Simulation summary

Within r²SCAN+rVV10, MnTi3N4 in Pm-3m (partner: MgO(001)) is found to have a work of adhesion to MgO(001) by r2SCAN+rVV10 of 2.42 J/m² and a wetting ratio with MgO(001) by r2SCAN+rVV10 of 0.77.
Within r²SCAN+rVV10, ScZrTiOs3 in Amm2 is found to have a work of adhesion to MgO(001) by r2SCAN+rVV10 of 1.31 J/m².